Simulation summary

## monoclinic VBaRbSe$_4$ (space group No. 11)
DFT-HSE06 results
calculated band gap: 1.92 eV

## tetragonal NiZrGe$_2$ (space group No. 129)
DFT-r2SCAN results
net moment: 0.15 μB per atom